W2MoS6 (P-6m2) by hybrid DFT (HSE06) → high-frequency dielectric constant 10.1, optical refractive index 3.18, double refraction 1.427, normal-incidence reflectance below the band gap 0.272, electronic polarizability 30.2 Å³ per formula unit
Si2Te3S (Cm, #8) by r²SCAN and r²SCAN+rVV10 → high-frequency dielectric constant 6.21, vibrational part of the static dielectric constant 1.30, optical refractive index 2.49, double refraction 0.626, normal-incidence reflectance below the band gap 0.183, electronic polarizability 29.9 Å³ per formula unit